Simulation summary

[HSE] barium thiocyanate (C2/c, No. 15): calculated direct gap Eg^dir = 5.14 eV, calculated band-gap energy (incl. SOC) = 5.12 eV
[r2SCAN+rVV10] amorphous Al59La41 oxide (remark: a learned potential made the glass): minimum thermal conductivity κ_min at 300 K from the Cahill model = 0.96 W m⁻¹ K⁻¹, κ_min (Cahill-Pohl, high-T limit) = 1.1 W m⁻¹ K⁻¹, longitudinal sound velocity = 5.48 km s⁻¹, transverse sound speed cT = 2.88 km s⁻¹
[r²SCAN] MgZrTi (Cmcm, No. 63): (ρλ)_max (worst transport axis) = 59.4 ×10⁻¹⁶ Ω m²
[r2SCAN+U] Cs₂CeFe₂O₆ (R-3m, No. 166): basal-plane hole effective mass = 6.6 m_0